Computed values

ScTi2O5 (Cc) by GW (G₀W₀@r2SCAN) => distance between the two spins' conduction bottoms 0.12 eV, quasiparticle weight at valence top 0.59, quasiparticle weight at conduction bottom 0.63